When monoclinic uranium nickel phosphide (U3Ni2P4) [C2/m] is calculated with r²SCAN, the saturation magnetic polarisation J_s is 0.47 T and the Fermi-level spin polarization is 50 %.
When orthorhombic manganese tantalum oxide (Mn2TaO5) [Cmcm] is calculated with r2SCAN+U, the saturation magnetic polarisation J_s is 1.03 T and the Fermi-level spin polarization is 100 %.
We ran r²SCAN on cubic cobalt aluminum sulfide (Co4AlS8) [F-43m] and found that its saturation magnetic polarisation J_s is 0.054 T and its Fermi-level spin polarization is -66 %.
When tetragonal Sr3BO5 [I4/mcm] is calculated with r²SCAN, the saturation magnetic polarisation J_s is 0.098 T and the Fermi-level spin polarization is -99 %.
We ran r²SCAN on trigonal iron nitride (Fe12N5) [P-31m] and found that its saturation magnetic polarisation J_s is 1.13 T and its Fermi-level spin polarization is -7 %.
We ran r2SCAN+U on trigonal Rb3Ce(BO3)2 [P-3m1] and found that its saturation magnetic polarisation J_s is 0.057 T.
When orthorhombic cesium gold neptunium sulfide (CsAuNpS3) [Cmcm] is calculated with r2SCAN+rVV10, the saturation magnetic polarisation J_s is 0.22 T.
When tetragonal Y-Fe-Co compound YFe2Co9 [P4/mbm] is calculated with r²SCAN, the saturation magnetic polarisation J_s is 1.64 T and the Fermi-level spin polarization is -69 %.
When monoclinic CuSeO4 [C2/c] is calculated with r2SCAN+U, the saturation magnetic polarisation J_s is 0.14 T.
We ran r²SCAN on Y2ScSn2 [P4/mbm] and found that its saturation magnetic polarisation J_s is 0.030 T and its Fermi-level spin polarization is -9 %.
We ran r2SCAN+rVV10 on monoclinic manganese vanadium sulfide (MnVS4) [P2/m] and found that its saturation magnetic polarisation J_s is 0.43 T and its Fermi-level spin polarization is 91 %.
We ran r2SCAN+U on Li4Fe3V3W2O16 [P1] and found that its saturation magnetic polarisation J_s is 0.040 T.
We ran r²SCAN on cubic Fe-Ni compound Fe7Ni [Im-3m] and found that its saturation magnetic polarisation J_s is 2.46 T and its Fermi-level spin polarization is -15 %.
We ran r2SCAN+U on triclinic Ba7Cr(BO3)6 [P-1] and found that its saturation magnetic polarisation J_s is 0.050 T.
When monoclinic thallium calcium iron fluoride (Tl2CaFe3F12) [C2/m] is calculated with r2SCAN+U, the saturation magnetic polarisation J_s is 0.16 T.
We ran r2SCAN+U on NaInNpCl6 [P-31c] and found that its saturation magnetic polarisation J_s is 0.12 T.
When Y3Sc2Mg [P4/mmm] is calculated with r²SCAN, the saturation magnetic polarisation J_s is 0.006 T and the Fermi-level spin polarization is -23 %.
We ran r²SCAN on orthorhombic magnesium scandium titanium sulfide (MgScTiS4) [Imma] and found that its saturation magnetic polarisation J_s is 0.080 T and its Fermi-level spin polarization is 100 %.
We ran r²SCAN on Co4Ni4Ir [I4/mmm] and found that its saturation magnetic polarisation J_s is 1.31 T and its Fermi-level spin polarization is -67 %.
When monoclinic Ni-Pd-In compound NiPd4In [C2/m] is calculated with r²SCAN, the saturation magnetic polarisation J_s is 0.14 T and the Fermi-level spin polarization is -35 %.
We ran r²SCAN on orthorhombic Ce2S3F [Ibam] and found that its saturation magnetic polarisation J_s is 0.082 T and its Fermi-level spin polarization is 100 %.